When LaRhIr (Imma) is calculated with r²SCAN, the resistivity–mean free path product along the worst axis is 23.0 ×10⁻¹⁶ Ω m².